DFT results

Compound, Space group, Method, Atomisation energy per atom [eV per atom]
CsIO3, #160, r2SCAN meta-GGA, 3.12